With GGA-PBEsol, we obtain for Sc2CuHg (space group Fm-3m) a net moment of 0.00 μB/formula unit.